Computed values

r2SCAN meta-GGA run on GaMg3 (P63/mmc, No. 194) finished: reflectance at 450 nm = 83 %, reflectance at 550 nm = 80 %, reflectance at 633 nm = 77 %, reflectance at 650 nm = 76 %
r2SCAN meta-GGA run on Zn3Gd (Cmcm, No. 63) finished: plasma frequency = 4.17 eV, rms band velocity at the Fermi level = 4.74 ×10⁵ m/s, product of resistivity and mean free path = 15.4 ×10⁻¹⁶ Ω m², ħω_p,min = 4.02 eV, plasma frequency along the direction where it is highest = 4.31 eV, resistivity × MFP along the best axis = 14.8 ×10⁻¹⁶ Ω m²
r2SCAN+rVV10 run on YbCsS2 (P63/mmc, No. 194) (remark: without LO-TO splitting) finished: ω_max(Γ) = 270 1/cm
r2SCAN meta-GGA run on InSbO4 (Cmmm) finished: EFG tensor eigenvalue V_zz for In = 7.53 ×10²¹ V/m², EFG asymmetry parameter η at the In site = 0.32, In quadrupolar coupling constant C_Q (absolute value) = 141 MHz, highest zero-field quadrupole resonance frequency of the In nuclei = 23.2 MHz, EFG tensor eigenvalue V_zz for Sb = 12.9 ×10²¹ V/m², EFG asymmetry parameter η at the Sb site = 0.93
r2SCAN meta-GGA run on Zr2CO (R3m), (10-11) surface, ending in Zr over O and, on the other side, ending in Zr over C finished: average surface energy = 2.14 J m-2, average of the principal surface stresses (mean of both faces, tension positive) = 1.6 N/m
HSE06+SOC run on InGaF4 (C2/c), holes finished: maximum PF/τ at room temperature = 8.5 ×10¹⁰ W/(m K² s), maximum PF/τ at 600 K = 18 ×10¹⁰ W/(m K² s), maximum PF/τ at 900 K = 25 ×10¹⁰ W/(m K² s)
diffusion Monte Carlo on cohesion (with LDA's fixed nodes) run on Gd2S3-type scandium(III) oxide finished: diffusion Monte Carlo cohesive energy = 6.86 eV per atom; vs experiment: Sc2O3 (Ia-3): cohesive energy = 7.07 eV per atom (heats of formation)
r2SCAN meta-GGA run on chalcopyrite copper gallium telluride, -0.75% uniaxial strain along [001] (remark: without LO-TO splitting) finished: ω_max(Γ) = 205 1/cm
DFT-LDA run on PtZr3S6Se2 (P3m1, No. 156), -3% biaxial strain in the (0001) plane (remark: doubtful: the gap is so narrow that the bands may be crossed or inverted) finished: theoretical E_g (direct) = 0.973 eV
r2SCAN meta-GGA run on La on AlSb(001) finished: interface energy per unit area = -2.53 J m-2
r2SCAN meta-GGA run on Al3Co8Cr4Ge (R-3m, No. 166) finished: average volume per atom = 11 Å³/atom
r2SCAN meta-GGA run on Al2GeSe (I-42d) finished: average static dielectric constant = 12.2, mean energy ⟨ħω⟩ of the polar phonon modes = 39 meV, ⟨ħω_ph⟩ = 27 meV
r2SCAN meta-GGA run on zirconium digermanide (Cmcm, No. 63), dilute B_Ge center finished: dissolution energy at saturation = 1.49 eV, volume difference relative to the pure host = -11.7 Å³ per solute atom
r2SCAN meta-GGA run on AlRhTi (P63/mmc, No. 194) finished: formation enthalpy = -0.8 eV per atom
r2SCAN meta-GGA run on Sn2Sc2La2O (I4/mmm, No. 139), (103) surface, top layer Sn, then La2Sc finished: work function φ = 3.9 eV
r2SCAN meta-GGA run on Sc4MnMgS8 (R3m, No. 160), at 600 K finished: cubic-to-harmonic force ratio in percent at classical thermal displacements = 28, 4ph percentage of the scattering rate of heat-carrying modes = 12, percentage of lattice thermal conductivity from wave-like tunnelling = 18